First-principles data

Formula  Space group  Theory  Conventional cell volume (Z = 4) [Å³]  Volume per atom [Å³]
PdAgZn2  Fm-3m  revTPSS  227.4  14.21